Computed values

band alignment in G0W0 (on r²SCAN's bands) gives the (110) surface of KH2AsO4 (Fdd2) a surface G₀W₀ ionization energy (IE) of the lowest-energy facet of 9.26 eV and an EA (G0W0, most stable surface) of 1.49 eV.